1. Al₃FO₁₂Si₃Tl₄ (No. 218): r²SCAN rigidity modulus 26 GPa, Young's modulus 70 GPa
2. InY₈Zn₂ (No. 12): r²SCAN rigidity modulus 29.1 GPa, Young's modulus 72.8 GPa, lateral contraction ratio ν 0.25, density ρ 5.17 g/cc, bulk modulus B 48.8 GPa, universal anisotropy 0.72
3. CsEuBr3 (Pnma): r²SCAN+rVV10 rigidity modulus 7.7 GPa, Young's modulus 20.5 GPa, lateral contraction ratio ν 0.33, density ρ 4.46 g/cc, bulk modulus B 19.4 GPa, universal anisotropy 1.4
4. ZnVO3F (P21/m): r²SCAN rigidity modulus 42.5 GPa, Young's modulus 115 GPa, lateral contraction ratio ν 0.35, density ρ 4.66 g/cc, bulk modulus B 123 GPa, universal anisotropy 1.2
5. Na9Sn4 (P63/mmc): r²SCAN rigidity modulus 11.1 GPa, Young's modulus 28.0 GPa, lateral contraction ratio ν 0.26, density ρ 3.12 g/cc, bulk modulus B 19.6 GPa, universal anisotropy 0.91
6. F₅O₂V₃ (No. 71): r²SCAN+U rigidity modulus 18.8 GPa, Young's modulus 50.7 GPa, lateral contraction ratio ν 0.35, density ρ 2.95 g/cc, bulk modulus B 52.5 GPa, universal anisotropy 5.8
7. IrMgSn (No. 62): r²SCAN rigidity modulus 41.2 GPa, Young's modulus 108 GPa, lateral contraction ratio ν 0.31, density ρ 8.98 g/cc, bulk modulus B 87.7 GPa, universal anisotropy 1.1
8. Co₃O₈Sn (No. 186): r²SCAN+U rigidity modulus 71.2 GPa, Young's modulus 185 GPa, lateral contraction ratio ν 0.30, density ρ 5.59 g/cc, bulk modulus B 150 GPa, universal anisotropy 0.24
9. In₂O₅P (No. 12): r²SCAN rigidity modulus 48 GPa, Young's modulus 126 GPa
10. IrZr₄ (No. 87): r²SCAN rigidity modulus 46.6 GPa, Young's modulus 123 GPa, lateral contraction ratio ν 0.32, density ρ 8.88 g/cc, bulk modulus B 115 GPa, universal anisotropy 0.44
11. Al₃Ba₂Ge (No. 25): r²SCAN rigidity modulus 34.1 GPa, Young's modulus 81.0 GPa, lateral contraction ratio ν 0.19, density ρ 3.93 g/cc, bulk modulus B 42.2 GPa, universal anisotropy 0.17
12. Cu2Ga2Te3S (C2): r²SCAN+rVV10 rigidity modulus 30.3 GPa, Young's modulus 78.6 GPa, lateral contraction ratio ν 0.29, density ρ 5.76 g/cc, bulk modulus B 63.7 GPa, universal anisotropy 0.73